compound; symmetry; theory; mean distance from Ba to its 5 nearest neighbours [Å]
ordered Ba0.5Sr0.5CaZnN2; No. 38; HSE06 hybrid DFT; 2.694